We ran DFT (r2SCAN) on Sn<sub>2</sub>Zn<sub>2</sub>GeO<sub>8</sub> (space group C2) (remark: doubtful: the cell and its end members may not have kept one structure) and found that its mixing enthalpy with respect to C2/m Zn<sub>2</sub>Ge<sub>3</sub>O<sub>8</sub> and C2/m Zn<sub>2</sub>Sn<sub>3</sub>O<sub>8</sub> is 17.26 meV/atom.